First-principles data

r²SCAN+rVV10 predicts that glassy S<sub>43</sub>Ge<sub>38</sub>Sb<sub>19</sub> (remark: a learned potential made the glass; its conductivities tend to be high) has a glass-limit thermal conductivity at 300 K from Cahill's formula of 0.42 W/mK, a κ<sub>min</sub> (Cahill-Pohl, high-T limit) of 0.43 W/mK, a longitudinal acoustic (LA) sound velocity v<sub>LA</sub> of 3.16 km/s and a shear wave velocity of 1.78 km/s.
r2SCAN predicts that malayaite (CaSnSiO<sub>5</sub>) has a r2SCAN-calculated ε<sub>inf</sub> of 3.21.
HSE06 predicts that CsAgCeCl<sub>6</sub> (P-31c) has a calculated energy band gap of 2.09 eV.
r2SCAN predicts that a neutral zirconium-on-gallium antisite defect (ZrGa) in ZrRuCoGa (F-43m) (32 atoms/cell) has an electronic density of states near the Fermi level (within about 0.4 eV) of 0.376 states/eV per atom.
HSE06+D3 gives Hf<sub>2</sub>PtS<sub>6</sub> (P-3m1) (uniaxial strain ε = +2% along [11-20]) a cell volume per atom of 21.6 Å3/atom.
r2SCAN predicts that LaPd<sub>2</sub>Al<sub>4</sub> (Pnma) has a number of 3p electrons per aluminum atom in filled states of 2.1 and a normalized first moment of the occupied Al 3p projected density of states about E<sub>F</sub> of -3.25 eV.
TM gives Ag<sub>2</sub>CdGeS<sub>4</sub> (I-4) (remark: doubtful: it includes the strain energy of another functional's geometry) a ΔH<sub>f</sub> of -0.31 eV per atom.
r2SCAN predicts that Ca<sub>2</sub>RuPt<sub>3</sub>Si<sub>4</sub> (P-4m2) (remark: metallic, and in good metals electrons carry most of the heat) has a B/G ratio of 2.37, a longitudinal sound velocity of 5.16 km/s, a shear sound velocity of 2.68 km/s, an average sound velocity of 3.00 km/s, a characteristic Debye temperature Θ of 347 K and a κ<sub>ph</sub>,min of 0.88 W/mK.
r²SCAN+U predicts that ZnCoCr<sub>4</sub>O<sub>8</sub> (F-43m) has a valence-band separation E<sub>v1</sub> − E<sub>v2</sub> within the VBM spin channel of 0.05 eV.
r2SCAN gives the (0001) surface of MnCo<sub>5</sub>Ge<sub>3</sub> (P6<sub>3</sub>/mcm) a γ<sub>surf</sub> of 1.13 J m-2.
r²SCAN+rVV10 predicts that Mg<sub>4</sub>MnSe<sub>5</sub> (Cm) (remark: without LO-TO splitting) has a top zone-centre optical mode of 318 cm^-1.
r2SCAN gives Mg2MnAl3S8 (R-3m) a bulk modulus B<sub>0</sub> of 84 GPa.
r²SCAN+rVV10 gives rock salt strontium selenide (Fm-3m) (calculated at 600 K) a phonon frequency below which 50% of the heat is carried of 79 cm^-1 and a phonon frequency below which 90% of the heat is carried of 128 cm^-1.
r2SCAN predicts that ZrCo<sub>4</sub>Ni (F-43m) has a density of 8.51 g/cc.
rVV10 gives C7H7IO4 (P-1) a calculated energy band gap of 2.18 eV.
r²SCAN+rVV10 gives Pb2Cu2Cl7 (C2/m) an energy above the hull (EAH) of 87 meV/atom, an atomization energy per atom of 3.20 eV per atom, a density of 4.38 g/cc and an E<sub>form</sub> (SOC) of -0.997 eV per atom.
AK13 predicts that ordered Cd<sub>0.5</sub>Hg<sub>0.5</sub>Se<sub>0.25</sub>Te<sub>0.75</sub> (P3m1) has a calculated energy band gap of 0.41 eV.
r2SCAN gives AgCu4Tb (111) (F-43m, no. 216) (outermost layer Ag, subsurface Cu) a work function Φ of 4.36 eV.
r2SCAN gives Nb<sub>14</sub>MoZn (P4/mmm) a ΔH<sub>f</sub> of -0.01 eV per atom.
r²SCAN+SOC predicts that CsNaMgTe<sub>2</sub> (C2/m) has an energy separation of the spin-split valence bands of 0.00 meV, a VB spin-splitting coefficient α of 0.00 eV Å, a spin splitting of the conduction band of 0.00 meV and a linear spin-splitting coefficient of the conduction band of 0.00 eV Å.
r2SCAN gives Sc<sub>3</sub>Co<sub>2</sub> (C2/m) a Neel temperature of 270 K, a magnetic transition temperature from mean-field theory (MFT) of 413 K, a Weiss temperature θ<sub>W</sub> of 301 K and a lowest magnon velocity of 13 km/s.
r²SCAN+rVV10 with HSE06 band edges predicts that strontium incorporated on the silver sublattice (SrAg) in AgAlTeSe (I2<sub>1</sub>2<sub>1</sub>2<sub>1</sub>) (in the growth limit that most favours this defect) has an energy of formation for net charge +1 with the electron chemical potential at the VBM of 0.49 eV, an energy of formation for net charge 0 with the electron chemical potential at the VBM of 2.53 eV and an energy of formation for net charge -1 with the electron chemical potential at the VBM of 5.04 eV.
r2SCAN predicts that ScRhGa3 (Pm-3m) has a volume-normalized absorption cross section of a small nanosphere in water (400–700 nm) of 13 μm²/μm³ and a volume-normalized absorption cross section of a small nanosphere in water (700–1350 nm) of 5.6 μm²/μm³.
SG4 predicts that a film, in (001) orientation, of MoNi<sub>2</sub> (t ≈ 11 Å, outermost Ni atoms replaced with Pt) has an electronic density of states near the Fermi level (within about 0.2 eV) of 0.864 states/eV per atom.